Calculated properties

full-Heusler Co₂MnGa was studied in AM05, where its total magnetic moment equals 4.11 μB/formula unit. Within r2SCAN+rVV10, Na2HfO3 [R-3] is found to have a total magnetic moment of 0.00 μB/formula unit. Within r2SCAN+rVV10, NiScAlS₄ [No. 129] is found to have a total magnetic moment of 0.00 μB/formula unit. Within r2SCAN+rVV10, AgAc₂O₄ [No. 139] is found to have a total magnetic moment of 0.00 μB/formula unit. alpha-diniobium carbide [No. 62] was studied in r²SCAN, where its total magnetic moment equals 0.00 μB/formula unit. Ra2AcTaO6 [R3] was studied in HSE, where its total magnetic moment equals 0.00 μB/formula unit. LaTiNbO6 [P212121] was studied in r²SCAN, where its total magnetic moment equals 0.00 μB/formula unit. Within r²SCAN, HfGe2 [P6222] is found to have a total magnetic moment of 0.00 μB/formula unit. Tl2AmP2S7 [C2/m] was studied in r2SCAN+rVV10, where its total magnetic moment equals 0.00 μB/formula unit. PaAl₄ [No. 74] was studied in r²SCAN, where its total magnetic moment equals 0.00 μB/formula unit. Within LDA, MoBiF [P-6m2] (remark: another spin order may be lower) is found to have a total magnetic moment of 1.05 μB/formula unit. K₃Na₃Bi₇Te₁₄ [No. 148] was studied in r2SCAN+rVV10, where its total magnetic moment equals 0.00 μB/formula unit. Within r²SCAN, Cu5Zn4Ga [R-3m] is found to have a total magnetic moment of 0.00 μB/formula unit. Within r²SCAN, Rb₂AgFe₃F₁₂ [No. 12] (remark: another spin order may be lower) is found to have a total magnetic moment of 5.00 μB/formula unit. Within r²SCAN, AmBrF [No. 129] is found to have a total magnetic moment of 0.00 μB/formula unit. Within r²SCAN, KB₄N₄ [No. 187] is found to have a total magnetic moment of 0.00 μB/formula unit.